Simulation summary

| formula | space group | method | remark | result |
|---|---|---|---|---|
| Mg3Cu2In | P4/mmm | MACE-MPA-0 (machine-learned potential) | - | volume of the unit cell (Z = 1) 108.6 Å³; volume per atom 18.09 Å³ |
| CaZn2Si | R-3m | optB86b-vdW | - | volume of the unit cell (hexagonal axes, 12 atoms) 238.2 Å³ |
| GaF3 | R-3c | optB88-vdW | - | volume of the unit cell (hexagonal axes, Z = 6) 277.4 Å³ |
| CuCrTe2 | P-4m2 | GGA-PBEsol | - | volume of the unit cell (4 atoms) 104.1 Å³; volume per atom 26.03 Å³ |
| GeO2 | C2 | r2SCAN meta-GGA | - | volume of the unit cell (Z = 8) 388.6 Å³ |
| Pb2Ge | Fm-3m | GGA-PBEsol | - | volume of the unit cell 354.7 Å³; number of atoms in the cell 12; volume per atom 29.56 Å³ |
| CuPd2In3 | P4/mmm | SG4 | - | volume of the unit cell 101.5 Å³; number of atoms in the cell 6 |
| BaZrPb2O7 | Imma | GGA-PBEsol | - | volume of the unit cell 637.8 Å³; number of atoms in the cell 44 |
| Nb2NiOs5 | P4/mmm | r2SCAN meta-GGA | - | volume of the unit cell 115.7 Å³; number of atoms in the cell 8; volume per atom 14.46 Å³ |
| Dy4SnTe3 | I4/mmm | r2SCAN meta-GGA | - | volume of the unit cell (Z = 2) 468.6 Å³ |
| ZnWN2 | P63/mmc | SevenNet-l3i5 (machine-learned potential) | - | volume of the unit cell 80.85 Å³; number of formula units Z 2 |
| Sc5SiSe5 | C2/m | r²SCAN+rVV10 | - | volume of the unit cell 478.3 Å³; number of atoms in the cell 22 |
| ordered AlAs0.5P0.5 | F-43m | GGA-PBEsol | - | volume of the unit cell 1386 Å³; number of atoms in the cell 64 |
| NbOCl3·H2O | P21/c | r2SCAN meta-GGA | - | volume of the unit cell 632.0 Å³; number of atoms in the cell 32 |
| HfPtSe3Te | Pm | rev-vdW-DF2 | - | volume of the unit cell (12 atoms) 293.3 Å³; volume per atom 24.44 Å³ |
| Co2MnSn | Fm-3m | r²SCAN0 | - | volume of the unit cell 241.8 Å³; number of formula units Z 4 |
| AgNi2AlO4 | I-42m | PET-OMat-S (machine-learned potential) | - | volume of the unit cell 196.8 Å³; number of atoms in the cell 16 |
| Ta3Ru4Al | Cmmm | SevenNet-0 (machine-learned potential) | - | volume of the unit cell (16 atoms) 245.4 Å³ |
| MoIr | R-3m | PET-OMAD-S (machine-learned potential) | - | volume of the unit cell (hexagonal axes) 87.77 Å³; number of atoms in the cell 6 |
| Li6BeO4 | Cmcm | r2SCAN meta-GGA | - | volume of the unit cell 346.3 Å³; number of atoms in the cell 44 |
| Se | P42/mnm | vdW-DF-cx | doubtful: the k-mesh, or the interpolation on it, may be too coarse | volume of the unit cell 102.7 Å³; number of atoms in the cell 4 |
| Rb2Pt3S4 | Fmmm | r2SCAN meta-GGA | - | volume of the unit cell (36 atoms) 915.1 Å³ |
| Sr2MgCl6 | C2/m | MS-PBEl | - | volume of the unit cell 500.2 Å³; number of formula units Z 2; volume per atom 27.79 Å³ |
| BaGa2Al4 | Cmmm | HSE06 hybrid DFT | - | volume of the unit cell (Z = 2) 296.6 Å³ |
| YMn3O5 | P3m1 | r2SCAN meta-GGA | - | volume of the unit cell (18 atoms) 230.2 Å³ |
| MnNiAs4 | P2/m | r2SCAN meta-GGA | - | volume of the unit cell 103.2 Å³; number of formula units Z 1 |
| Al3PAs2 | I-4m2 | GFN1-xTB (tight binding) | - | volume of the unit cell (Z = 2) 258.3 Å³ |
| Na2Mn5I12 | P2/m | r²SCAN+U | - | volume of the unit cell (Z = 1) 692.9 Å³; volume per atom 36.47 Å³ |
| sulvanite-type Cu3NbS4 | - | GGA-PBEsol | - | volume of the unit cell 159.4 Å³; number of atoms in the cell 8 |
| TaWMo4 | Cmmm | OFR2 | - | volume of the unit cell (Z = 2) 189.9 Å³ |
| Ba3ZrO5 | P4/mmm | r2SCAN meta-GGA | - | volume of the unit cell 163.5 Å³; number of atoms in the cell 9 |
| TiSiO4 | I-4m2 | rigid-ion Morse (force field) | - | volume of the unit cell (Z = 2) 122.1 Å³ |